FeCo3NiAl3 (R-3m), double counting: fixed, kelvin: 600
functional: PBEsol+DMFT at 600 K with a fixed double counting
smaller of the magnetic-ion shares of the valence and conduction band edge states in DMFT, taken as 0 when no gap exists or a wide band sets it: 0.0 %